{"formula": "Ba(OH)₂·3H₂O", "sg": "Pnma, orthorhombic", "case": "negative charge carriers (e⁻)", "xc": "r²SCAN + spin-orbit coupling", "highest power factor over relaxation time (300 K) [×10¹⁰ W/(m K² s)]": 2.8, "highest power factor over relaxation time (600 K) [×10¹⁰ W/(m K² s)]": 7.9, "highest power factor over relaxation time (900 K) [×10¹⁰ W/(m K² s)]": 15}
{"formula": "SnGeS2", "sg": "Pmc21", "case": "holes", "xc": "HSE06 + spin-orbit coupling", "highest power factor over relaxation time (300 K) [×10¹⁰ W/(m K² s)]": 9.0, "highest power factor over relaxation time (600 K) [×10¹⁰ W/(m K² s)]": 29, "highest power factor over relaxation time (900 K) [×10¹⁰ W/(m K² s)]": 50}
{"formula": "NbSr₂N₃", "sg": "C2/c, monoclinic", "case": "hole carriers", "xc": "HSE06 + spin-orbit coupling", "highest power factor over relaxation time (300 K) [×10¹⁰ W/(m K² s)]": 11, "highest power factor over relaxation time (600 K) [×10¹⁰ W/(m K² s)]": 19}
{"formula": "ZnIn2GeN4", "sg": "I-42m", "case": "electrons", "xc": "HSE06 + spin-orbit coupling", "highest power factor over relaxation time (300 K) [×10¹⁰ W/(m K² s)]": 1.5, "highest power factor over relaxation time (600 K) [×10¹⁰ W/(m K² s)]": 4.0, "highest power factor over relaxation time (900 K) [×10¹⁰ W/(m K² s)]": 7.3}
{"formula": "wurtzite-derived zinc silicon nitride", "case": "hole carriers", "xc": "r²SCAN + spin-orbit coupling", "highest power factor over relaxation time (300 K) [×10¹⁰ W/(m K² s)]": 31, "highest power factor over relaxation time (600 K) [×10¹⁰ W/(m K² s)]": 57, "highest power factor over relaxation time (900 K) [×10¹⁰ W/(m K² s)]": 65}
{"formula": "GaLaOSe₂", "sg": "Pca2₁, orthorhombic", "case": "negative charge carriers (e⁻)", "xc": "r²SCAN + spin-orbit coupling", "highest power factor over relaxation time (300 K) [×10¹⁰ W/(m K² s)]": 4.1, "highest power factor over relaxation time (600 K) [×10¹⁰ W/(m K² s)]": 8.0, "highest power factor over relaxation time (900 K) [×10¹⁰ W/(m K² s)]": 13}
{"formula": "PrTlTe₂", "sg": "R3̄m, rhombohedral", "case": "hole carriers", "xc": "r²SCAN + spin-orbit coupling", "remark": "The undoped crystal's own electrons and holes change the coefficient by 10 μV/K or more up to 10¹⁸ per cm³ at 900 K, and the second set's often at heavier doping and lower temperature too. Those values hang on the gap, and on giving electrons and holes the same relaxation time. r2SCAN usually makes a gap too narrow. In the DFT code and without spin-orbit coupling, HSE06 gives these bands a gap of 0.95 eV", "highest power factor over relaxation time (300 K) [×10¹⁰ W/(m K² s)]": 1.8, "highest power factor over relaxation time (600 K) [×10¹⁰ W/(m K² s)]": 5.0, "highest power factor over relaxation time (900 K) [×10¹⁰ W/(m K² s)]": 10}
{"formula": "YRbCs₂F₆", "sg": "Fm3̄m, cubic", "case": "hole carriers", "xc": "HSE06 + spin-orbit coupling", "highest power factor over relaxation time (300 K) [×10¹⁰ W/(m K² s)]": 27, "highest power factor over relaxation time (600 K) [×10¹⁰ W/(m K² s)]": 28, "highest power factor over relaxation time (900 K) [×10¹⁰ W/(m K² s)]": 26}
{"formula": "sulvanite-type copper tantalum selenide", "case": "negative charge carriers (e⁻)", "xc": "HSE06 + spin-orbit coupling", "highest power factor over relaxation time (300 K) [×10¹⁰ W/(m K² s)]": 16, "highest power factor over relaxation time (600 K) [×10¹⁰ W/(m K² s)]": 32, "highest power factor over relaxation time (900 K) [×10¹⁰ W/(m K² s)]": 39}
{"formula": "Cs₃SiF₇", "sg": "P4/mbm, tetragonal", "case": "negative charge carriers (e⁻)", "xc": "r²SCAN + spin-orbit coupling", "highest power factor over relaxation time (300 K) [×10¹⁰ W/(m K² s)]": 2.8, "highest power factor over relaxation time (600 K) [×10¹⁰ W/(m K² s)]": 7.6, "highest power factor over relaxation time (900 K) [×10¹⁰ W/(m K² s)]": 13}
{"formula": "TaInMg₂O₆", "sg": "R3, rhombohedral", "case": "hole carriers", "xc": "r²SCAN + spin-orbit coupling", "highest power factor over relaxation time (300 K) [×10¹⁰ W/(m K² s)]": 27, "highest power factor over relaxation time (600 K) [×10¹⁰ W/(m K² s)]": 37, "highest power factor over relaxation time (900 K) [×10¹⁰ W/(m K² s)]": 37}
{"formula": "In₄GeSb₂Te", "sg": "I4̄2m, tetragonal", "case": "negative charge carriers (e⁻)", "xc": "r²SCAN + spin-orbit coupling", "remark": "The undoped crystal's own electrons and holes change the coefficient by 10 μV/K or more up to 10¹⁸ per cm³ at 600 K and up to 10¹⁹ at 900 K, and the second set's often at heavier doping and lower temperature too. Those values hang on the gap, and on giving electrons and holes the same relaxation time. r2SCAN usually makes a gap too narrow. HSE06 gives these bands a gap of 0.22 eV", "highest power factor over relaxation time (300 K) [×10¹⁰ W/(m K² s)]": 0.51, "highest power factor over relaxation time (600 K) [×10¹⁰ W/(m K² s)]": 3.5, "highest power factor over relaxation time (900 K) [×10¹⁰ W/(m K² s)]": 11}
{"formula": "MgGeN₂ (magnesium germanium nitride)", "sg": "I4̄2d, tetragonal", "case": "negative charge carriers (e⁻)", "xc": "r²SCAN + spin-orbit coupling", "highest power factor over relaxation time (300 K) [×10¹⁰ W/(m K² s)]": 2.0, "highest power factor over relaxation time (600 K) [×10¹⁰ W/(m K² s)]": 5.6, "highest power factor over relaxation time (900 K) [×10¹⁰ W/(m K² s)]": 10}
{"formula": "BeMgS₂", "sg": "Cm, monoclinic", "case": "negative charge carriers (e⁻)", "xc": "r²SCAN + spin-orbit coupling", "highest power factor over relaxation time (300 K) [×10¹⁰ W/(m K² s)]": 9.4, "highest power factor over relaxation time (600 K) [×10¹⁰ W/(m K² s)]": 25, "highest power factor over relaxation time (900 K) [×10¹⁰ W/(m K² s)]": 42}
{"formula": "anti-CdCl2-type Cs2O", "sg": "R-3m", "case": "holes", "xc": "r²SCAN + spin-orbit coupling", "highest power factor over relaxation time (300 K) [×10¹⁰ W/(m K² s)]": 18, "highest power factor over relaxation time (600 K) [×10¹⁰ W/(m K² s)]": 29, "highest power factor over relaxation time (900 K) [×10¹⁰ W/(m K² s)]": 33}
{"formula": "SnHgTl₂Te₄", "sg": "I4̄2m, tetragonal", "case": "negative charge carriers (e⁻)", "xc": "r²SCAN + spin-orbit coupling", "remark": "The undoped crystal's own electrons and holes change the coefficient by 10 μV/K or more up to 10¹⁸ per cm³ at 300 K, up to 10¹⁹ at 600 K and up to 10¹⁹ at 900 K, and the second set's often at heavier doping and lower temperature too. Those values hang on the gap, and on giving electrons and holes the same relaxation time. r2SCAN usually makes a gap too narrow. HSE06 gives these bands a gap of 0.38 eV", "highest power factor over relaxation time (with a coefficient of at least 100 microvolt per K, 300 K) [×10¹⁰ W/(m K² s)]": 6.2, "highest power factor over relaxation time (with a coefficient of at least 100 microvolt per K, 600 K) [×10¹⁰ W/(m K² s)]": 20}
{"formula": "Li5NbO5", "sg": "C2/c", "case": "electrons", "xc": "r²SCAN + spin-orbit coupling", "highest power factor over relaxation time (300 K) [×10¹⁰ W/(m K² s)]": 3.4, "highest power factor over relaxation time (600 K) [×10¹⁰ W/(m K² s)]": 8.9, "highest power factor over relaxation time (900 K) [×10¹⁰ W/(m K² s)]": 14}
{"formula": "ZrS₃ (zirconium trisulphide)", "sg": "Cmcm, orthorhombic", "case": "negative charge carriers (e⁻)", "xc": "HSE06 + spin-orbit coupling", "highest power factor over relaxation time (300 K) [×10¹⁰ W/(m K² s)]": 6.3, "highest power factor over relaxation time (600 K) [×10¹⁰ W/(m K² s)]": 14, "highest power factor over relaxation time (900 K) [×10¹⁰ W/(m K² s)]": 23}
{"formula": "Al2SnO5", "sg": "Cmcm", "case": "electrons", "xc": "r²SCAN + spin-orbit coupling", "highest power factor over relaxation time (300 K) [×10¹⁰ W/(m K² s)]": 2.6, "highest power factor over relaxation time (600 K) [×10¹⁰ W/(m K² s)]": 7.3, "highest power factor over relaxation time (900 K) [×10¹⁰ W/(m K² s)]": 13}
{"formula": "InZnAgF₆", "sg": "P3̄1c, trigonal", "case": "hole carriers", "xc": "r²SCAN + spin-orbit coupling", "remark": "The holes are so heavy that they may hop rather than move in bands, which the calculation assumes", "highest power factor over relaxation time (300 K) [×10¹⁰ W/(m K² s)]": 15}
{"formula": "alpha-lanthanum(III) sulfide", "case": "hole carriers", "xc": "r²SCAN + spin-orbit coupling", "remark": "The undoped crystal's own electrons and holes change the coefficient by 10 μV/K or more up to 10¹⁸ per cm³ at 900 K, and the second set's often at heavier doping and lower temperature too. Those values hang on the gap, and on giving electrons and holes the same relaxation time. r2SCAN usually makes a gap too narrow. HSE06 gives these bands a gap of 1.68 eV", "highest power factor over relaxation time (300 K) [×10¹⁰ W/(m K² s)]": 16, "highest power factor over relaxation time (600 K) [×10¹⁰ W/(m K² s)]": 28, "highest power factor over relaxation time (900 K) [×10¹⁰ W/(m K² s)]": 33}
{"formula": "orthorhombic lanthanum orthotantalate", "case": "negative charge carriers (e⁻)", "xc": "HSE06 + spin-orbit coupling", "highest power factor over relaxation time (300 K) [×10¹⁰ W/(m K² s)]": 14, "highest power factor over relaxation time (600 K) [×10¹⁰ W/(m K² s)]": 33, "highest power factor over relaxation time (900 K) [×10¹⁰ W/(m K² s)]": 50}
{"formula": "Mg3(AsO4)2", "sg": "P21/c", "case": "holes", "xc": "r²SCAN + spin-orbit coupling", "remark": "The holes are so heavy that they may hop rather than move in bands, which the calculation assumes", "highest power factor over relaxation time (300 K) [×10¹⁰ W/(m K² s)]": 16, "highest power factor over relaxation time (600 K) [×10¹⁰ W/(m K² s)]": 14, "highest power factor over relaxation time (900 K) [×10¹⁰ W/(m K² s)]": 12}
{"formula": "CsHSO4", "sg": "P21/c", "case": "electrons", "xc": "HSE06 + spin-orbit coupling", "highest power factor over relaxation time (600 K) [×10¹⁰ W/(m K² s)]": 8.1, "highest power factor over relaxation time (900 K) [×10¹⁰ W/(m K² s)]": 15}
{"formula": "MoN₂ (molybdenum dinitride)", "sg": "P6₃/mmc, hexagonal", "case": "hole carriers", "xc": "r²SCAN + spin-orbit coupling", "remark": "The undoped crystal's own electrons and holes change the coefficient by 10 μV/K or more up to 10¹⁸ per cm³ at 900 K, and the second set's often at heavier doping and lower temperature too. Those values hang on the gap, and on giving electrons and holes the same relaxation time. r2SCAN usually makes a gap too narrow. HSE06 gives these bands a gap of 1.50 eV", "highest power factor over relaxation time (with a coefficient of at least 100 microvolt per K, 300 K) [×10¹⁰ W/(m K² s)]": 9.6}
{"formula": "Al₄CO₄ (aluminium tetraoxycarbide)", "sg": "Cmc2₁, orthorhombic", "case": "hole carriers", "xc": "HSE06 + spin-orbit coupling", "remark": "The holes are so heavy that they may hop rather than move in bands, which the calculation assumes", "highest power factor over relaxation time (300 K) [×10¹⁰ W/(m K² s)]": 14, "highest power factor over relaxation time (600 K) [×10¹⁰ W/(m K² s)]": 13, "highest power factor over relaxation time (900 K) [×10¹⁰ W/(m K² s)]": 13}
{"formula": "MgBa₂B₆O₁₂", "sg": "R3̄, rhombohedral", "case": "negative charge carriers (e⁻)", "xc": "HSE06 + spin-orbit coupling", "highest power factor over relaxation time (with a coefficient of at least 100 microvolt per K, 300 K) [×10¹⁰ W/(m K² s)]": 3.1, "highest power factor over relaxation time (with a coefficient of at least 100 microvolt per K, 600 K) [×10¹⁰ W/(m K² s)]": 8.2, "highest power factor over relaxation time (with a coefficient of at least 100 microvolt per K, 900 K) [×10¹⁰ W/(m K² s)]": 18}
{"formula": "D024 ZrPt3", "sg": "P63/mmc", "case": "electrons", "xc": "HSE06 + spin-orbit coupling", "highest power factor over relaxation time (300 K) [×10¹⁰ W/(m K² s)]": 0.079, "highest power factor over relaxation time (600 K) [×10¹⁰ W/(m K² s)]": 0.092, "highest power factor over relaxation time (900 K) [×10¹⁰ W/(m K² s)]": 0.083}
{"formula": "BaAg2GeSeS3", "sg": "P1", "case": "holes", "xc": "r²SCAN + spin-orbit coupling", "remark": "The undoped crystal's own electrons and holes change the coefficient by 10 μV/K or more up to 10¹⁸ per cm³ at 900 K, and the second set's often at heavier doping and lower temperature too. Those values hang on the gap, and on giving electrons and holes the same relaxation time. r2SCAN usually makes a gap too narrow. HSE06 gives these bands a gap of 1.46 eV", "highest power factor over relaxation time (300 K) [×10¹⁰ W/(m K² s)]": 2.9, "highest power factor over relaxation time (600 K) [×10¹⁰ W/(m K² s)]": 7.9, "highest power factor over relaxation time (900 K) [×10¹⁰ W/(m K² s)]": 14}
{"formula": "cubic elpasolite YKCs₂F₆", "case": "negative charge carriers (e⁻)", "xc": "HSE06 + spin-orbit coupling", "highest power factor over relaxation time (300 K) [×10¹⁰ W/(m K² s)]": 2.9, "highest power factor over relaxation time (600 K) [×10¹⁰ W/(m K² s)]": 8.0, "highest power factor over relaxation time (900 K) [×10¹⁰ W/(m K² s)]": 14}
{"formula": "Ga₂S₃ (digallium trisulfide)", "sg": "Cm, monoclinic", "case": "negative charge carriers (e⁻)", "xc": "r²SCAN + spin-orbit coupling", "highest power factor over relaxation time (300 K) [×10¹⁰ W/(m K² s)]": 7.9, "highest power factor over relaxation time (600 K) [×10¹⁰ W/(m K² s)]": 24, "highest power factor over relaxation time (900 K) [×10¹⁰ W/(m K² s)]": 42}
{"formula": "LaLiO₂", "sg": "P2₁/c, monoclinic", "case": "hole carriers", "xc": "r²SCAN + spin-orbit coupling", "highest power factor over relaxation time (300 K) [×10¹⁰ W/(m K² s)]": 9.9, "highest power factor over relaxation time (600 K) [×10¹⁰ W/(m K² s)]": 23, "highest power factor over relaxation time (900 K) [×10¹⁰ W/(m K² s)]": 29}